Computed values

InZrTaO6 [P-31c]; r²SCAN; C11 349 GPa; C12 163 GPa; C13 113 GPa; C33 197 GPa; C44 77.2 GPa; C15 -3.5 GPa
Si0.28125Ge0.71875/Ge on Ge0.90625Sn0.09375(001); HSE06+SOC; CBO (second layer relative to the first layer) 0.118 eV; VBO (first layer relative to the second layer) -0.144 eV; computed band gap of the first layer 0.533 eV; computed band gap of the second layer 0.506 eV